Crystal	Space group	Case	Theory	Remark	Result
clausthalite (PbSe)	-	Pb(Se), in the growth environment that most promotes this defect	r2SCAN+rVV10 with HSE06 band edges	further charges may be stable	formation energy in the +4 charge state with the Fermi level at the valence band maximum 0.75 eV; formation energy in the +3 charge state with the Fermi level at the valence band maximum 1.38 eV; formation energy in the +2 charge state with the Fermi level at the valence band maximum 1.73 eV; formation energy in the +1 charge state with the Fermi level at the valence band maximum 1.62 eV; formation energy in the 0 charge state with the Fermi level at the valence band maximum 1.86 eV; formation energy in the -1 charge state with the Fermi level at the valence band maximum 2.27 eV
RhGeTe₃	R3̄	V(Te), in the growth environment that most promotes this defect	r2SCAN+rVV10 with HSE06 band edges	-	formation energy in the 0 charge state with the Fermi level at the valence band maximum 1.97 eV; formation energy in the -1 charge state with the Fermi level at the valence band maximum 2.52 eV; formation energy in the -2 charge state with the Fermi level at the valence band maximum 3.61 eV
ordered AgAlTe₁.₅S₀.₅	C2	V(Te), under growth conditions most conducive to the defect, on the 2a site at (0, 0.7, 0)	r2SCAN+rVV10 with HSE06 band edges	-	formation energy in the +2 charge state with the Fermi level at the valence band maximum 1.40 eV; formation energy in the +1 charge state with the Fermi level at the valence band maximum 2.46 eV; formation energy in the 0 charge state with the Fermi level at the valence band maximum 2.21 eV; formation energy in the -1 charge state with the Fermi level at the valence band maximum 3.59 eV; formation energy in the -2 charge state with the Fermi level at the valence band maximum 5.26 eV
Cu₂BiLaO₂Se₂	P4mm	Eu(La), in the growth environment that most promotes this defect	r2SCAN with HSE06 band edges	-	formation energy in the -1 charge state with the Fermi level at the valence band maximum 0.60 eV; formation energy in the -2 charge state with the Fermi level at the valence band maximum 2.33 eV
chekhovichite (Bi₂Te₄O₁₁)	-	Fe(Te), site 4e, (x, y, z) = (0.04, 0.16, 0.25), μ limit with the lowest defect E_form	r2SCAN with HSE06 band edges	further charges may be stable	formation energy in the -1 charge state with the Fermi level at the valence band maximum 3.73 eV
Zr₃Ba₄O₁₀	I4/mmm	Oᵢ, in the growth environment that most promotes this defect	r2SCAN with HSE06 band edges	further charges may be stable	formation energy in the 0 charge state with the Fermi level at the valence band maximum 1.38 eV; formation energy in the -1 charge state with the Fermi level at the valence band maximum 4.19 eV; formation energy in the -2 charge state with the Fermi level at the valence band maximum 6.24 eV
Al₃Ba₃As₅	R3̄c	V(As), site 18e, (x, y, z) = (0.63, 0, 0.25), μ limit with the lowest defect E_form	r2SCAN+rVV10 with HSE06 band edges	further charges may be stable	formation energy in the +3 charge state with the Fermi level at the valence band maximum 0.36 eV; formation energy in the +2 charge state with the Fermi level at the valence band maximum 0.39 eV; formation energy in the +1 charge state with the Fermi level at the valence band maximum 0.44 eV; formation energy in the 0 charge state with the Fermi level at the valence band maximum 1.81 eV; formation energy in the -1 charge state with the Fermi level at the valence band maximum 3.36 eV
Mg3ZnSe4	P-43m	Se on Zn's site, in the growth that favours it most	r2SCAN+rVV10 with HSE06 band edges	-	formation energy in the +2 charge state with the Fermi level at the valence band maximum 0.43 eV; formation energy in the +1 charge state with the Fermi level at the valence band maximum 0.82 eV; formation energy in the 0 charge state with the Fermi level at the valence band maximum 1.69 eV; formation energy in the -1 charge state with the Fermi level at the valence band maximum 3.90 eV; formation energy in the -2 charge state with the Fermi level at the valence band maximum 6.20 eV; formation energy in the -3 charge state with the Fermi level at the valence band maximum 9.85 eV
anti-Ruddlesden–Popper Bi₂Ca₄O	-	Oᵢ, in the growth environment that most promotes this defect	r2SCAN+rVV10 with HSE06 band edges	further charges may be stable	formation energy in the 0 charge state with the Fermi level at the valence band maximum 2.11 eV; formation energy in the -2 charge state with the Fermi level at the valence band maximum 3.10 eV
Ta₃La₂O₈S₂	Pnnm	Hᵢ, in the growth environment that most promotes this defect	r2SCAN with HSE06 band edges	-	formation energy in the +1 charge state with the Fermi level at the valence band maximum 0.73 eV; formation energy in the 0 charge state with the Fermi level at the valence band maximum 1.52 eV; formation energy in the -1 charge state with the Fermi level at the valence band maximum 2.54 eV
Ge2TeSe	Pm	Se on Te's site, in the growth that favours it most	r2SCAN+rVV10 with HSE06 band edges	-	formation energy in the 0 charge state with the Fermi level at the valence band maximum 0.04 eV
LiGaSi2O6	C2/c	Ga on Li's site, in the growth that favours it most	r2SCAN with HSE06 band edges	further charges may be stable; The perfect crystal gains by a distortion that a defect or a carrier set off in another calculation, so it is probably unstable at 0 K, and these numbers are for the undistorted form	formation energy in the +2 charge state with the Fermi level at the valence band maximum -5.50 eV; formation energy in the +1 charge state with the Fermi level at the valence band maximum -1.77 eV; formation energy in the 0 charge state with the Fermi level at the valence band maximum 2.46 eV
SrK₂P₄O₁₂	I4̄	Ba(K), in the growth environment that most promotes this defect	r2SCAN with HSE06 band edges	-	formation energy in the +1 charge state with the Fermi level at the valence band maximum -3.51 eV; formation energy in the -1 charge state with the Fermi level at the valence band maximum 7.94 eV
OsTe₂	Pnnm	O(Te), in the growth environment that most promotes this defect	r2SCAN with HSE06 band edges	further charges may be stable	formation energy in the -4 charge state with the Fermi level at the valence band maximum 8.14 eV
HgPbP14	Pnma	Hg vacancy, in the growth that favours it most	r2SCAN with HSE06 band edges	further charges may be stable	formation energy in the 0 charge state with the Fermi level at the valence band maximum 0.98 eV; formation energy in the -1 charge state with the Fermi level at the valence band maximum 1.95 eV; formation energy in the -2 charge state with the Fermi level at the valence band maximum 2.83 eV
ZnCa₂N₂	I4/mmm	Nᵢ, in the growth environment that most promotes this defect	r2SCAN with HSE06 band edges	-	formation energy in the +1 charge state with the Fermi level at the valence band maximum 2.44 eV; formation energy in the 0 charge state with the Fermi level at the valence band maximum 2.86 eV; formation energy in the -1 charge state with the Fermi level at the valence band maximum 3.90 eV; formation energy in the -2 charge state with the Fermi level at the valence band maximum 6.18 eV; formation energy in the -3 charge state with the Fermi level at the valence band maximum 7.55 eV